First-principles data

- trigonal BiPoI [P-3m1, no. 164]: r²SCAN+rVV10 conventional cell volume (Z = 2) 237.2 Å³
- NaCu2AsTe4 [I-42m]: HSE03 conventional cell volume 478.6 Å³, number of formula units Z 2, volume per atom 29.91 Å³
- hexagonal SiGe [P63/mmc, no. 194]: DFT (PBE) conventional cell volume 73.48 Å³, number of atoms in the cell 4, volume per atom 18.37 Å³
- HfZr5C3N3 [P3m1]: r²SCAN-L conventional cell volume 150.3 Å³, number of formula units Z 1
- AcUO4 [C2/m]: r2SCAN meta-GGA conventional cell volume 177.4 Å³, number of atoms in the cell 12
- orthorhombic TaNbNi4Cu2 [Pmm2, no. 25]: PET-OMat-S (machine-learned potential) conventional cell volume 101.3 Å³, number of atoms in the cell 8, volume per atom 12.66 Å³
- monoclinic Hf3Ti2Al4 [C2/m, no. 12]: r2SCAN meta-GGA conventional cell volume (18 atoms) 327.4 Å³, volume per atom 18.19 Å³
- tetragonal BaSnO2 [P4mm, no. 99]: rev-vdW-DF2 conventional cell volume (Z = 1) 73.92 Å³
- rhombohedral LiFeO3 [R-3, no. 148]: r2SCAN meta-GGA conventional cell volume (hexagonal axes, Z = 6) 277.1 Å³
- trigonal CaAcPuO6 [P-31c, no. 163]: r²SCAN+U conventional cell volume (18 atoms) 294.7 Å³
- cubic ThMnCo4 [F-43m, no. 216]: r2SCAN meta-GGA conventional cell volume (24 atoms) 347.8 Å³
- trigonal HfMoC [P3m1, no. 156]: DFT-LDA conventional cell volume (3 atoms) 40.55 Å³
- tetragonal Cs2CAs2 [I4/mmm, no. 139]: PET-MAD-S 1.6 (machine-learned potential) conventional cell volume 540.7 Å³, number of formula units Z 2
- cubic TaCo2 [Fd-3m, no. 227]: r2SCAN meta-GGA (remark: doubtful) conventional cell volume 308.1 Å³, number of formula units Z 8
- monoclinic Y2CrFeO6 [P21/c, no. 14]: PBE+U conventional cell volume 229.2 Å³, number of atoms in the cell 20
- GaTaO4 [C2/m]: PET-MAD-S 1.6+D3(BJ) (machine-learned potential) conventional cell volume (24 atoms) 297.3 Å³
- tetragonal TaW4Ru4 [I4/mmm, no. 139]: HISS conventional cell volume 272.6 Å³, number of atoms in the cell 18, volume per atom 15.14 Å³
- BaRaCaSO6 [F-43m]: PBEsol+D3(BJ) conventional cell volume (Z = 4) 507.9 Å³
- monoclinic InGa2NSb2 [Cm, no. 8]: PET-MAD-S 1.6 (machine-learned potential) conventional cell volume 279.0 Å³, number of formula units Z 2
- orthorhombic La2S3 [Fddd, no. 70]: PET-OMat-S+D3(BJ) (machine-learned potential) conventional cell volume 2457 Å³, number of formula units Z 16
- rhombohedral InBN2 [R3m, no. 160]: rev-vdW-DF2 conventional cell volume (hexagonal axes, 24 atoms) 258.9 Å³, volume per atom 10.79 Å³
- tetragonal Ca2TaPt4Si3 [P-4m2, no. 115]: r2SCAN meta-GGA conventional cell volume (10 atoms) 180.1 Å³
- tetragonal MgHgC4N4S4 [I-4, no. 82]: TM (remark: doubtful: it relaxed to a cell whose proportions differ from the given one's by over 8%) conventional cell volume 505.5 Å³, number of formula units Z 2
- tetragonal Ag2CuSbSe4 [I-42m, no. 121]: DFT (PBEsol) conventional cell volume (Z = 2) 400.1 Å³
- monoclinic Bi3Al2Te3Br9 [Cm, no. 8]: r²SCAN+D4 conventional cell volume 1230 Å³, number of atoms in the cell 34
- tetragonal HfTa2Hg [P4/nmm, no. 129]: r2SCAN meta-GGA conventional cell volume 157.6 Å³, number of formula units Z 2
- monoclinic GaAlN2 [Cm, no. 8]: MACE-MPA-0 (machine-learned potential) conventional cell volume (24 atoms) 268.5 Å³
- monoclinic Hf2Ta3O10 [C2/m, no. 12]: MACE-MPA-0 (machine-learned potential) conventional cell volume 318.3 Å³, number of atoms in the cell 30
- rhombohedral LiBrF6 [R-3m, no. 166]: DFT (PBEsol) (remark: doubtful: two programs disagree under PBEsol) conventional cell volume (hexagonal axes) 406.8 Å³, number of atoms in the cell 24
- willemite-II Si3N4 [I-43d]: DFT (PBE) conventional cell volume (Z = 4) 273.5 Å³, volume per atom 9.768 Å³
- triclinic Ag4Sn2S2TeSe3 [P1, no. 1]: DFT (PBEsol) conventional cell volume 317.8 Å³, number of formula units Z 1
- hexagonal HfZrC2 [P-6m2, no. 187]: MACE-MPA-0 (machine-learned potential) conventional cell volume 51.33 Å³, number of formula units Z 1